DFT results

formula  method  remark  barrier height Φ<sub>Bp</sub> [eV]
crystalline ScZrN<sub>2</sub>/HfO<sub>2</sub> stack, with 4.5 O/nm² at the interface  r²SCAN with HSE06 band edges  a learned potential made the glass; doubtful  3.47
crystalline Ti3NbC4 on amorphous HfO2  r²SCAN with HSE06 band edges  a learned potential made the glass; doubtful  3.508